r²SCAN+U run on Ga₂Cr₃O₈ (P1) finished: magnetization M = 0.62 Bohr magnetons per atom
DFT (r2SCAN) run on PrCuS₂ (P2₁/c) (remark: 4f moments left out) finished: magnetization M = 0.00 Bohr magnetons per atom
DFT (r2SCAN) run on Er₂HgSb₂ (P4/nmm) (remark: 4f moments left out) finished: magnetization M = 0.00 Bohr magnetons per atom
DFT (r2SCAN) run on BiScWO₆ (P3) finished: magnetization M = 0.00 Bohr magnetons per atom
DFT (r2SCAN) run on Be2GaAsTe2 (P3m1) finished: magnetization M = 0.00 Bohr magnetons per atom
DFT (r2SCAN) run on MgCu2-type ScAl₂ finished: magnetization M = 0.00 Bohr magnetons per atom
DFT (r2SCAN) run on Ta₂VC₂ (R-3m) finished: magnetization M = 0.00 Bohr magnetons per atom
DFT (PBE) run on Ta2WCo2B4 (C2/m) finished: magnetization M = 0.00 Bohr magnetons per atom
r²SCAN+U run on VF₂ (I4₁/amd) finished: magnetization M = 0.00 Bohr magnetons per atom
DFT (r2SCAN) run on SrMnSbAs (Pnma) finished: magnetization M = 0.00 Bohr magnetons per atom
DFT (r2SCAN) run on Hf₂NbRe₃ (Amm2) finished: magnetization M = 0.00 Bohr magnetons per atom
r²SCAN+rVV10 run on Lu5Ir2 (C2/c) finished: magnetization M = 0.00 Bohr magnetons per atom
r²SCAN+rVV10 run on KCl₃ (P2₁) finished: magnetization M = 0.00 Bohr magnetons per atom
DFT (r2SCAN) run on BaGe (Cmcm) finished: magnetization M = 0.00 Bohr magnetons per atom
DFT (r2SCAN) run on AuHg8 (R-3m) finished: magnetization M = 0.00 Bohr magnetons per atom
HSEsol run on Cs₂NaTlF₆ (Fm-3m) finished: magnetization M = 0.00 Bohr magnetons per atom
DFT (PBE) run on Na3AuS2 (R-3c) finished: magnetization M = 0.00 Bohr magnetons per atom
hybrid DFT (HSE06) run on MnB₂O₄ (I-4) finished: magnetization M = 0.00 Bohr magnetons per atom
r²SCAN+rVV10 run on Sr₂MnAs₂ (Ibam) finished: magnetization M = 0.00 Bohr magnetons per atom
DFT (r2SCAN) run on Ca5Ge3 (I4/mcm) finished: magnetization M = 0.00 Bohr magnetons per atom
DFT (r2SCAN) run on NiVN (P4/nmm) finished: magnetization M = 0.00 Bohr magnetons per atom
r²SCAN+rVV10 run on CsCl-type CsF (Pm-3m) finished: magnetization M = 0.00 Bohr magnetons per atom
DFT (r2SCAN) run on LaNi₄Cu (P6/mmm) (remark: the magnetic order is undecided) finished: magnetization M = 0.17 Bohr magnetons per atom
PBE0 run on ScAlCO (R-3m) finished: magnetization M = 0.00 Bohr magnetons per atom